Calculated properties

1. Ir2ZnGa (No. 123): r2SCAN E_form -0.4 eV per atom
2. krypton difluoride (No. 14): r2SCAN+rVV10 E_form -0.1 eV per atom [expt.: KrF2 (solid): formation enthalpy = 15.5 kJ/mol (298 K)]
3. Ba2AgZnN (P21/m): r2SCAN+rVV10 E_form -0.4 eV per atom
4. Mn2Pt2Ni5 (C2/m): MACE-MPA-0 (machine-learned potential) E_form -0.1 eV per atom
5. NiMnS3 (R-3): r2SCAN E_form -0.6 eV per atom
6. Ba4MnRuO8 (Cmmm): r2SCAN+U E_form -2.6 eV per atom
7. Mg6PdSn2 (No. 189): r2SCAN E_form -0.3 eV per atom
8. Sn4GeSi7 (No. 156): r2SCAN E_form 0.2 eV per atom
9. K2TiS3 (No. 15): r2SCAN+rVV10 E_form -1.6 eV per atom
10. Zr2HgAl (No. 38): RPA@r2SCAN E_form -0.3 eV per atom
11. Ag3Zn2In (Pmmn): r2SCAN E_form 0.0 eV per atom
12. KPtO2 (No. 63): r2SCAN E_form -1.1 eV per atom
13. FeCoPt6 (No. 225), (1+1) SL: rVV10 E_form -0.1 eV per atom
14. W10O3N15 (No. 8): HSE06 E_form -0.6 eV per atom
15. PrGdZn2As2O2 (No. 99): r2SCAN E_form -2.0 eV per atom
16. Cr4Ga (No. 87): N12 (remark: doubtful: it includes the strain energy of another functional's geometry) E_form 0.1 eV per atom
17. K3Dy2TmO6 (No. 12): r2SCAN E_form -3.1 eV per atom
18. Zr6In5Ga (Immm): r2SCAN E_form -0.4 eV per atom
19. Al4BAs3Sb2 (No. 160): PBEsol E_form 0.0 eV per atom
20. barium orthogermanate (No. 40): mBEEF E_form -2.7 eV per atom
21. Y2CrMnC4 (No. 25): r2SCAN E_form -0.3 eV per atom
22. Mg6RuO8 (Fm-3m): r2SCAN E_form -2.6 eV per atom
23. manganese aluminum germanide (No. 107): PET-OMat-S (machine-learned potential) E_form -0.2 eV per atom
24. BaPbMnReO6 (Imm2): r2SCAN E_form -2.1 eV per atom